Compound  Symmetry  Case  Method  Remark  Result
As2Se3  -  neutral As vacancy (3-fold site) in a sheet, 30-atom cell  LDA  -  separation of the outermost nuclei along the surface normal 5.640 angstrom; average outward displacement of the defect's nearest neighbors 0.162 angstrom; maximum change in position of a host atom 0.392 angstrom
GeSSe  P2/m  sheet, 5 layers  PBE+D3(BJ)  doubtful: the cell may not be fully relaxed  separation of the outermost nuclei along the surface normal 26.81 angstrom; mean layer spacing 5.931 angstrom
HfZrN2Cl2  -  neutral Hf vacancy in a sheet, 24-atom cell  GGA-PBEsol  -  separation of the outermost nuclei along the surface normal 6.245 angstrom; average outward displacement of the defect's nearest neighbors 0.119 angstrom; maximum change in position of a host atom 0.151 angstrom
platinum diselenide  -  Sb_Se in a sheet, 7.14% Sb  GGA-PBEsol  -  separation of the outermost nuclei along the surface normal 2.877 angstrom; mean distance between the dopant and its 3 nearest neighbours 2.645 angstrom; relative change in area per atom 0.269 %
indium monotelluride  -  neutral V_In in a sheet, 36-atom cell  GGA-PBEsol  -  separation of the outermost nuclei along the surface normal 5.585 angstrom; average outward displacement of the defect's nearest neighbors -0.772 angstrom; maximum change in position of a host atom 1.344 angstrom